DFT results

Crystal; Space group; Functional; Result
Ba2Au2In; C2/c; r²SCAN; "energy above hull (E_hull) 28 meV per atom; atomization energy per atom 3.39 eV atom⁻¹; electronic DOS g(EF) 0.62 per eV per atom; γ_band 7.30 mJ/(mol K²); volumetric mass density 8.49 g/cm³; formation energy per atom including spin-orbit coupling -0.728 eV atom⁻¹"
Au2Cu9Pt; P4/mmm, #123; r²SCAN; "energy above hull (E_hull) 0.0 meV per atom; atomization energy per atom 4.05 eV atom⁻¹; electronic DOS g(EF) 0.22 per eV per atom; γ_band 6.1 mJ/(mol K²); volumetric mass density 12.52 g/cm³; formation energy per atom including spin-orbit coupling -0.094 eV atom⁻¹"
ZnNi3Sr2As4; P-4m2, #115; r²SCAN; "energy above hull (E_hull) 49 meV per atom; atomization energy per atom 3.75 eV atom⁻¹; electronic DOS g(EF) 0.36 per eV per atom; γ_band 8.5 mJ/(mol K²); volumetric mass density 6.67 g/cm³"
FePd2Pt; P4/mmm; r²SCAN; "energy above hull (E_hull) 3 meV per atom; atomization energy per atom 4.85 eV atom⁻¹; electronic DOS g(EF) 0.62 per eV per atom; γ_band 5.84 mJ/(mol K²); volumetric mass density 13.29 g/cm³; formation energy per atom including spin-orbit coupling -0.204 eV atom⁻¹"
ZnMg2Ca; P4/nmm, #129; r²SCAN; "energy above hull (E_hull) 39 meV per atom; atomization energy per atom 1.88 eV atom⁻¹; electronic DOS g(EF) 0.48 per eV per atom; γ_band 4.52 mJ/(mol K²); volumetric mass density 2.62 g/cm³"
RhVSi; Pnma, #62; r²SCAN; "energy above hull (E_hull) 0.0 meV per atom; atomization energy per atom 5.69 eV atom⁻¹; electronic DOS g(EF) 0.72 per eV per atom; γ_band 5.07 mJ/(mol K²); volumetric mass density 7.32 g/cm³"
Al7MgBa2; P-4m2, #115; r²SCAN; "energy above hull (E_hull) 0.0 meV per atom; atomization energy per atom 3.35 eV atom⁻¹; electronic DOS g(EF) 0.23 per eV per atom; γ_band 5.5 mJ/(mol K²); volumetric mass density 3.33 g/cm³"
Y3Rh2Pd; P4/mmm; r²SCAN; "energy above hull (E_hull) 9 meV per atom; atomization energy per atom 5.44 eV atom⁻¹; electronic DOS g(EF) 0.55 per eV per atom; γ_band 7.80 mJ/(mol K²); volumetric mass density 7.85 g/cm³"
CaMgZn17; R3m; r²SCAN; "energy above hull (E_hull) 57 meV per atom; atomization energy per atom 1.63 eV atom⁻¹; electronic DOS g(EF) 0.27 per eV per atom; γ_band 12.3 mJ/(mol K²); volumetric mass density 6.63 g/cm³"
InCu4Sc5; P4/mmm, #123; r²SCAN; "energy above hull (E_hull) 14 meV per atom; atomization energy per atom 4.14 eV atom⁻¹; electronic DOS g(EF) 0.66 per eV per atom; γ_band 15.5 mJ/(mol K²); volumetric mass density 5.47 g/cm³"
In2PtBaGe; I4mm, #107; r²SCAN; "energy above hull (E_hull) 0.0 meV per atom; atomization energy per atom 4.00 eV atom⁻¹; electronic DOS g(EF) 0.42 per eV per atom; γ_band 4.90 mJ/(mol K²); volumetric mass density 8.43 g/cm³; formation energy per atom including spin-orbit coupling -0.717 eV atom⁻¹"
Ga3Zn2Ag3; P-1, #2; r²SCAN; "energy above hull (E_hull) 85 meV per atom; atomization energy per atom 2.45 eV atom⁻¹; electronic DOS g(EF) 0.28 per eV per atom; γ_band 5.28 mJ/(mol K²); volumetric mass density 8.26 g/cm³"
Pt2RhSc5; Pbam, #55; r²SCAN; "energy above hull (E_hull) 73 meV per atom; atomization energy per atom 5.60 eV atom⁻¹; electronic DOS g(EF) 0.71 per eV per atom; γ_band 13.44 mJ/(mol K²); volumetric mass density 7.67 g/cm³; formation energy per atom including spin-orbit coupling -0.976 eV atom⁻¹"
InNi6Zr; P4/mmm, #123; r²SCAN; "energy above hull (E_hull) 45 meV per atom; atomization energy per atom 4.74 eV atom⁻¹; electronic DOS g(EF) 0.58 per eV per atom; γ_band 10.96 mJ/(mol K²); volumetric mass density 9.13 g/cm³"
Al4Y5; P2_1/c, #14; r²SCAN; "energy above hull (E_hull) 44 meV per atom; atomization energy per atom 4.28 eV atom⁻¹; electronic DOS g(EF) 0.76 per eV per atom; γ_band 16.11 mJ/(mol K²); volumetric mass density 3.84 g/cm³"
OsNiPbO6; P312, #149; r2SCAN+U; "energy above hull (E_hull) 34 meV per atom; electronic DOS g(EF) 0.08 per eV per atom; γ_band 1.62 mJ/(mol K²); volumetric mass density 7.80 g/cm³; formation energy per atom including spin-orbit coupling -1.137 eV atom⁻¹"